Simulation summary

Q: What does PET-MAD-S 1.6+D3(BJ) (machine-learned potential) give for KBrF [I4/mmm]?
A: The unit cell volume is 280.6 Å³ and the number of atoms in the cell is 12.